First-principles data

1. ordered NaIn0.5Al0.5S2 [No. 82]: r2SCAN+SOC average volume per atom 24 A^3/atom
2. CaZrP2 [No. 166]: DFT-HSE06 average volume per atom 21 A^3/atom
3. SrCdAlF7 [No. 12]: DFT-r2SCAN average volume per atom 13 A^3/atom
4. Co2BC3 [No. 69]: DFT-PBEsol average volume per atom 8 A^3/atom